Calculated properties

compound  symmetry  system  functional  E_vac − EF [eV]
ZnMnCrS4(101) surface  #74  top layer Zn, then 4 S  r2SCAN  6.30
D022 VAl3(112) surface  -  top layer VAl3, then VAl3  r2SCAN  4.35
Ta4W2Mo3(10-10) surface  #164  15.6 Å thick  GAM  3.93
Sc3HfCo4(011) surface  #47  top layer ScCo, then HfCo  r2SCAN  3.58
CuAuAl4(100) surface  #123  top layer AuAl2, then CuAl2  r2SCAN  4.68
Pd4AuSn(110) surface  #12  10.7 Å thick  PBEsol  4.81
Zr5BSb3(11-20) surface  #193  -  r2SCAN  4.15
Ti4SiC2  Cmcm  (100) surface, ending in Ti4SiC2 over Ti4SiC2  r2SCAN  3.39
Mg6Ni  P-1  (001) surface, no spin  r2SCAN  3.66
Y5Rh4Ir  P4/mmm  (100) surface, ending in Rh4Ir over 5 Y  r2SCAN  4.19
Zr2NiOsSb2(001) surface  #115  non-spin-polarized  r2SCAN  3.61
low-temperature Ni3Sn2(001) surface  -  top layer Sn, then 3 Ni  r2SCAN  4.70
ThTiN2(102) surface  #62  -  r2SCAN  2.57
ScNiGa2(010) surface  #63  4.7 Å thick  HSE06  3.75
Ca3Pd2Ag(110) surface  #123  7.5 Å thick  HSE06  3.07
ThPtIn(0001) surface  #189  top layer Th3Pt, then Pt2In3  r2SCAN  3.27